formula; space group; system; theory; result; measured
TiSnF6; P1; -; a learned potential, harmonic, on a structure that the potential relaxed and DFT didn't; "upper edge divided by lower edge of the lowest-frequency gap in the phonon spectrum computed with a machine-learning force field (1 without a gap) 1.16; zero-point energy from a machine-learned potential 50.7 meV/atom; vibrational entropy at 298 K from a machine-learning potential 220.8 J/(mol K)"; -
monoclinic As2 Ru3; C2/m; -; PET-MAD, harmonic, on a structure that the potential relaxed and DFT didn't; "upper edge divided by lower edge of the lowest-frequency gap in the phonon spectrum computed with a machine-learning force field (1 without a gap) 1; zero-point energy from a machine-learned potential 30.8 meV/atom; vibrational entropy at 298 K from a machine-learning potential 169.5 J/(mol K)"; -
monoclinic Ga2 Ir1 O5; C2/m; -; PET-MAD, harmonic, on a structure that the potential relaxed and DFT didn't; "upper edge divided by lower edge of the lowest-frequency gap in the phonon spectrum computed with a machine-learning force field (1 without a gap) 1.02; zero-point energy from a machine-learned potential 73.6 meV/atom; vibrational entropy at 298 K from a machine-learning potential 139.2 J/(mol K)"; -
orthorhombic Fe2 O6 W1; Pbcn; -; a learned potential, harmonic, on a structure that the potential relaxed and DFT didn't; "upper edge divided by lower edge of the lowest-frequency gap in the phonon spectrum computed with a machine-learning force field (1 without a gap) 1.03; zero-point energy from a machine-learned potential 70.4 meV/atom; vibrational entropy at 298 K from a machine-learning potential 159.3 J/(mol K)"; -
TiWO5; P21/c; -; PET-MAD, harmonic, on a structure that the potential relaxed and DFT didn't; "upper edge divided by lower edge of the lowest-frequency gap in the phonon spectrum computed with a machine-learning force field (1 without a gap) 1.01; zero-point energy from a machine-learned potential 72.5 meV/atom; vibrational entropy at 298 K from a machine-learning potential 124.6 J/(mol K)"; -
orthorhombic Co1 Hf2 La1 N4; Immm; -; PET-OMat, harmonic, on a structure that the potential relaxed and DFT didn't; "upper edge divided by lower edge of the lowest-frequency gap in the phonon spectrum computed with a machine-learning force field (1 without a gap) 1.09; zero-point energy from a machine-learned potential 60.7 meV/atom; vibrational entropy at 298 K from a machine-learning potential 170.4 J/(mol K)"; -
Y2NiSnSe6; P21/c; -; PET-OMat, harmonic, on a structure that the potential relaxed and DFT didn't; "upper edge divided by lower edge of the lowest-frequency gap in the phonon spectrum computed with a machine-learning force field (1 without a gap) 1.04; zero-point energy from a machine-learned potential 23.6 meV/atom; vibrational entropy at 298 K from a machine-learning potential 395 J/(mol K)"; -
hexagonal Sc5 Sn3; P6₃/mcm; element: Sc; a learned potential, harmonic, on a structure that the potential relaxed and DFT didn't; "upper edge divided by lower edge of the lowest-frequency gap in the phonon spectrum computed with a machine-learning force field (1 without a gap) 1.04; zero-point energy from a machine-learned potential 30.4 meV/atom; vibrational entropy at 298 K from a machine-learning potential 268.8 J/(mol K); MLIP-predicted mean scandium phonon frequency 187 cm^-1; one-dimensional root-mean-square displacement of scandium at 298 K (MLIP) 0.086 Å"; -
Sr3PtZn3; Imm2; -; a learned potential, harmonic, on a structure that the potential relaxed and DFT didn't; "upper edge divided by lower edge of the lowest-frequency gap in the phonon spectrum computed with a machine-learning force field (1 without a gap) 1.17; zero-point energy from a machine-learned potential 18.9 meV/atom; vibrational entropy at 298 K from a machine-learning potential 315.0 J/(mol K)"; -
cubic silica (SiO2); I-43m; -; a learned potential, harmonic, on a structure that the potential relaxed and DFT didn't; "upper edge divided by lower edge of the lowest-frequency gap in the phonon spectrum computed with a machine-learning force field (1 without a gap) 1.03; zero-point energy from a machine-learned potential 106.8 meV/atom; vibrational entropy at 298 K from a machine-learning potential 42.6 J/(mol K)"; SiO2 (alpha quartz, P3121): standard entropy 41.84 J/(mol K)
monoclinic C3 Ta2 Zr2; C2/m; -; a learned potential, harmonic, on a structure that the potential relaxed and DFT didn't; "upper edge divided by lower edge of the lowest-frequency gap in the phonon spectrum computed with a machine-learning force field (1 without a gap) 1.96; zero-point energy from a machine-learned potential 68.5 meV/atom; vibrational entropy at 298 K from a machine-learning potential 135.8 J/(mol K)"; -
monoclinic Au2 Ba1 Nb1 S4; Cm; -; PET-OMat, harmonic, on a structure that the potential relaxed and DFT didn't; "upper edge divided by lower edge of the lowest-frequency gap in the phonon spectrum computed with a machine-learning force field (1 without a gap) 1.13; zero-point energy from a machine-learned potential 33.2 meV/atom; vibrational entropy at 298 K from a machine-learning potential 305.6 J/(mol K)"; -
rhombohedral Se3 Sr4; R-3m; -; a learned potential, harmonic, on a structure that the potential relaxed and DFT didn't; "upper edge divided by lower edge of the lowest-frequency gap in the phonon spectrum computed with a machine-learning force field (1 without a gap) 1; zero-point energy from a machine-learned potential 21.1 meV/atom; vibrational entropy at 298 K from a machine-learning potential 292.6 J/(mol K)"; -
HfW2O8; C2/m; -; a learned potential, harmonic, on a structure that the potential relaxed and DFT didn't; "upper edge divided by lower edge of the lowest-frequency gap in the phonon spectrum computed with a machine-learning force field (1 without a gap) 1.04; zero-point energy from a machine-learned potential 71.8 meV/atom; vibrational entropy at 298 K from a machine-learning potential 241 J/(mol K)"; -
monoclinic Sb2 Sn2 Zn1; C2; -; PET-MAD, harmonic, on a structure that the potential relaxed and DFT didn't; "upper edge divided by lower edge of the lowest-frequency gap in the phonon spectrum computed with a machine-learning force field (1 without a gap) 1; zero-point energy from a machine-learned potential 23.5 meV/atom; vibrational entropy at 298 K from a machine-learning potential 206.5 J/(mol K)"; -
monoclinic Hf1 N4 Zn4; C2/m; -; PET-OMat, harmonic, on a structure that the potential relaxed and DFT didn't; "upper edge divided by lower edge of the lowest-frequency gap in the phonon spectrum computed with a machine-learning force field (1 without a gap) 1; zero-point energy from a machine-learned potential 54.4 meV/atom; vibrational entropy at 298 K from a machine-learning potential 237.6 J/(mol K)"; -
MgTi2O5; Cc; -; a learned potential, harmonic, on a structure that the potential relaxed and DFT didn't; "upper edge divided by lower edge of the lowest-frequency gap in the phonon spectrum computed with a machine-learning force field (1 without a gap) 1; zero-point energy from a machine-learned potential 76.0 meV/atom; vibrational entropy at 298 K from a machine-learning potential 121.6 J/(mol K)"; MgTi2O5 (orthorhombic, Cmcm): standard entropy 135.6 J/(mol K) (298 K)
Zn24Ga24PO24N23; Cm; -; a learned potential, harmonic, on a structure that the potential relaxed and DFT didn't; "upper edge divided by lower edge of the lowest-frequency gap in the phonon spectrum computed with a machine-learning force field (1 without a gap) 1.2; zero-point energy from a machine-learned potential 68.6 meV/atom; vibrational entropy at 298 K from a machine-learning potential 1824 J/(mol K)"; -
triclinic N16 Si1 Ti7 Zn8; P1; -; a learned potential, harmonic, on a structure that the potential relaxed and DFT didn't; "upper edge divided by lower edge of the lowest-frequency gap in the phonon spectrum computed with a machine-learning force field (1 without a gap) 1.03; zero-point energy from a machine-learned potential 75.4 meV/atom; vibrational entropy at 298 K from a machine-learning potential 554 J/(mol K)"; -
monoclinic Mg3 O4 Zn1; Cm; -; a learned potential, harmonic, on a structure that the potential relaxed and DFT didn't; "upper edge divided by lower edge of the lowest-frequency gap in the phonon spectrum computed with a machine-learning force field (1 without a gap) 1; zero-point energy from a machine-learned potential 73.1 meV/atom; vibrational entropy at 298 K from a machine-learning potential 128.0 J/(mol K)"; -
hexagonal cesium perchlorate (CsClO4); P6₃; -; a learned potential, harmonic, on a structure that the potential relaxed and DFT didn't; "upper edge divided by lower edge of the lowest-frequency gap in the phonon spectrum computed with a machine-learning force field (1 without a gap) 3.65; zero-point energy from a machine-learned potential 80.8 meV/atom; vibrational entropy at 298 K from a machine-learning potential 180.0 J/(mol K)"; CsClO4 (Pnma): standard entropy 175.3 J/(mol K) (298 K)
trigonal Mn2 O5 Y2; P-3m1; -; PET-OMat, harmonic, on a structure that the potential relaxed and DFT didn't; "upper edge divided by lower edge of the lowest-frequency gap in the phonon spectrum computed with a machine-learning force field (1 without a gap) 1.04; zero-point energy from a machine-learned potential 52.3 meV/atom; vibrational entropy at 298 K from a machine-learning potential 219.6 J/(mol K)"; -
orthorhombic Ba2 Ge1 O6 Sn1; P2₁2₁2₁; -; PET-MAD, harmonic, on a structure that the potential relaxed and DFT didn't; "upper edge divided by lower edge of the lowest-frequency gap in the phonon spectrum computed with a machine-learning force field (1 without a gap) 1.05; zero-point energy from a machine-learned potential 58.9 meV/atom; vibrational entropy at 298 K from a machine-learning potential 249 J/(mol K)"; -
monoclinic Cu3 Ge1 O5; P2/m; -; PET-OMat, harmonic, on a structure that the potential relaxed and DFT didn't; "upper edge divided by lower edge of the lowest-frequency gap in the phonon spectrum computed with a machine-learning force field (1 without a gap) 1; zero-point energy from a machine-learned potential 62.8 meV/atom; vibrational entropy at 298 K from a machine-learning potential 180.9 J/(mol K)"; -
BaWCu2; P-3m1; -; PET-MAD, harmonic, on a structure that the potential relaxed and DFT didn't; "upper edge divided by lower edge of the lowest-frequency gap in the phonon spectrum computed with a machine-learning force field (1 without a gap) 1.07; zero-point energy from a machine-learned potential 21.7 meV/atom; vibrational entropy at 298 K from a machine-learning potential 167.6 J/(mol K)"; -
monoclinic Na1 Pd1 Zn1; P2/m; -; PET-MAD, harmonic, on a structure that the potential relaxed and DFT didn't; "upper edge divided by lower edge of the lowest-frequency gap in the phonon spectrum computed with a machine-learning force field (1 without a gap) 1; zero-point energy from a machine-learned potential 23.1 meV/atom; vibrational entropy at 298 K from a machine-learning potential 121.5 J/(mol K)"; -
monoclinic Ga8 Si1; P2/c; -; PET-MAD, harmonic, on a structure that the potential relaxed and DFT didn't; "upper edge divided by lower edge of the lowest-frequency gap in the phonon spectrum computed with a machine-learning force field (1 without a gap) 1.12; zero-point energy from a machine-learned potential 28.7 meV/atom; vibrational entropy at 298 K from a machine-learning potential 336.6 J/(mol K)"; -
Ti2Ni4P3; P-62m; -; PET-MAD, harmonic, on a structure that the potential relaxed and DFT didn't; "upper edge divided by lower edge of the lowest-frequency gap in the phonon spectrum computed with a machine-learning force field (1 without a gap) 1.02; zero-point energy from a machine-learned potential 44.9 meV/atom; vibrational entropy at 298 K from a machine-learning potential 226.8 J/(mol K)"; -
V36Rh17SiC18; P-6m2; element: Si; a learned potential, harmonic, on a structure that the potential relaxed and DFT didn't; "upper edge divided by lower edge of the lowest-frequency gap in the phonon spectrum computed with a machine-learning force field (1 without a gap) 1.03; zero-point energy from a machine-learned potential 65.0 meV/atom; vibrational entropy at 298 K from a machine-learning potential 1447 J/(mol K); MLIP-predicted mean silicon phonon frequency 200 cm^-1; one-dimensional root-mean-square displacement of silicon at 298 K (MLIP) 0.129 Å"; -
tetragonal Ba2 Hf1 O4; I4/mmm; -; a learned potential, harmonic, on a structure that the potential relaxed and DFT didn't; "upper edge divided by lower edge of the lowest-frequency gap in the phonon spectrum computed with a machine-learning force field (1 without a gap) 1; zero-point energy from a machine-learned potential 48.3 meV/atom; vibrational entropy at 298 K from a machine-learning potential 191.8 J/(mol K)"; -
trigonal Cu1 Pd1 Te3; P-3m1; -; PET-MAD, harmonic, on a structure that the potential relaxed and DFT didn't; "upper edge divided by lower edge of the lowest-frequency gap in the phonon spectrum computed with a machine-learning force field (1 without a gap) 1; zero-point energy from a machine-learned potential 22.6 meV/atom; vibrational entropy at 298 K from a machine-learning potential 207.0 J/(mol K)"; -
tetragonal Ga3 O6 Y1; P4₂/nmc; -; PET-MAD, harmonic, on a structure that the potential relaxed and DFT didn't; "upper edge divided by lower edge of the lowest-frequency gap in the phonon spectrum computed with a machine-learning force field (1 without a gap) 1; zero-point energy from a machine-learned potential 67.1 meV/atom; vibrational entropy at 298 K from a machine-learning potential 184 J/(mol K)"; -